First-principles data

[PBEsol + SOC] Ba2CuAu [Pmc21]: critical temperature Tc (Coulomb pseudopotential μ* = 0.10) = 0.00 K, critical temperature Tc (Coulomb pseudopotential μ* = 0.16) = 0.00 K
[PBEsol + SOC] PtB [P-3m1]: critical temperature Tc (Coulomb pseudopotential μ* = 0.10) = 0.00 K, critical temperature Tc (Coulomb pseudopotential μ* = 0.16) = 0.00 K
[PBEsol + SOC] cobalt ditelluride (CoTe2) [P-3m1]: critical temperature Tc (Coulomb pseudopotential μ* = 0.10) = 1.1 K, critical temperature Tc (Coulomb pseudopotential μ* = 0.16) = 0.28 K